Task: estimate the HSE06 result for orthorhombic CuCsO2 (space group Cmcm).
Answer: unit cell volume (Z = 4) 353.4 Å³

Q: What does r2SCAN give for monoclinic ZrSi3O8 (space group C2/m)?
A: The unit cell volume (24 atoms) is 214.5 Å³.

Task: estimate the PBEsol result for trigonal Pb2Mg2SSe3 (space group P3m1).
Answer: unit cell volume (8 atoms) 244.3 Å³ and volume per atom 30.54 Å³

Q: What does r2SCAN+U give for monoclinic Ti15AlO32 (space group C2)?
A: The unit cell volume is 1092 Å³ and the number of formula units Z is 2.